Interstitial strontium in F2Sr2Te (I4/mmm) was studied in r2SCAN with HSE06 band edges (remark: further charges may be stable), where its zero-phonon transition energy for hole capture by the q = +1 defect equals 2.00 eV, its relaxation energy for hole capture in charge state +1 equals 0.92 eV, its mean energy of the phonons coupled to hole capture by a centre of charge +1 equals 13 meV, its lower limit on the Huang–Rhys factor for hole capture by a center of charge +1 equals 71.6, its classical activation energy for non-radiative capture of a hole by the defect with charge +1 equals 0.31 eV and its emission maximum assuming radiative hole capture by a center of charge +1 equals 1.07 eV. Within HSE, MgAgAlSe3 (Cc) is found to have a ΔE relative to the Cm ordered structure (71% unlike pairs) of -9.007 meV/atom. Within r2SCAN+rVV10, cubic Rh2P(100) on TiSi2(111) (Fddd) is found to have an ideal work of separation (W_sep) of 4.89 J/m2, a closest atomic contact across the interface of 2.19 Å and a work function of Rh2P minus that of TiSi2 of 0.27 eV. Within r2SCAN with hybrid band edges, the a-Al0.6Ca0.4O1.3/GaN interface (remark: a learned potential made the glass; this method failed a lab check: barrier for electrons) is found to have a conduction band offset (CBO, barrier for electrons) of 2.089 eV.